Cu3Sn (space group Pm-3m), (111) surface, ending in Cu3Sn over Cu3Sn by DFT-r2SCAN => tensile surface stress averaged over directions 3.2 N/m
Fe6GaGe (space group P4/mmm), (112) surface, ending in Fe6GaGe over Fe6GaGe by DFT-r2SCAN => tensile surface stress averaged over directions 2.8 N/m
NiPtSb₄(100) surface (space group P2/m), outermost layer a half-occupied layer of Ni, subsurface Sb by DFT-r2SCAN => tensile surface stress averaged over directions 0.7 N/m
ordered TiGe₀.₅Si₁.₅(100) surface (space group Pmmn), outermost layer Ti₂GeSi₃, subsurface Ti₂GeSi₃ by DFT-r2SCAN => tensile surface stress averaged over directions 2.1 N/m